Simulation summary

[r2SCAN] CaLaIr4Si4 (P4/mmm): resistivity times mean free path along worst axis = 23.9 ×10⁻¹⁶ Ω m²
[r2SCAN] PdCuAs (I4mm): volume = 15 Å³ per atom
[r2SCAN] AgPO4 (C2/c): mean electron effective mass = 3.90 electron masses
[r2SCAN] CaCu2F11 (I4/mcm): largest spin moment within a sphere = 0.32 μB, mean spin splitting in the top 1 eV of filled states = 0.014 eV, mean spin splitting in the bottom 1 eV of empty states = 0.032 eV, best other order less best altermagnet = 0.0 meV per magnetic atom
[r2SCAN] V2TiMoSi4 (Pm): volume = 14 Å³ per atom
[r2SCAN+U] ZrVO4 (C2/m), T = 300 K: lattice thermal conductivity (a) = 6.3 W/(m K), lattice thermal conductivity (b) = 7.3 W/(m K), lattice thermal conductivity (c) = 5.1 W/(m K)
[r2SCAN] SrMg2WN4 (Pmn2_1), T = 600 K: median free path (heat carriers) = 47 nm, median speed (heat carriers) = 3.0 km/s, median lifetime (heat carriers) = 12 ps
[r2SCAN+rVV10 with HSE06 band edges] MgCdTe2 (P3m1), magnesium monovacancy: emission width at 300 K (electron capture at charge -1) = 0.34 eV
[r2SCAN] BaRhCuSn2 (F222): volume = 24 Å³ per atom
[r2SCAN] Si-III, T = 600 K (remark: metallic, and in good metals electrons carry most of the heat; the lattice part leaves out scattering by electrons, so may be too high): isotopically pure lattice thermal conductivity = 16 W/(m K), isochoric heat capacity = 2.14 MJ/(m³ K), heat capacity weighted anharmonic linewidth percent of frequency = 1.1, cubic forces at classical thermal displacements percent of harmonic = 24
[r2SCAN] Sr2CrNpS6 (P2_1/c): magnetisation = 0.25 T
[r2SCAN] BaIr2Ga5 (Immm): nearest neighbours (Ir–Ga) = 2.34 Å, nearest neighbours (Ba–Ga) = 3.57 Å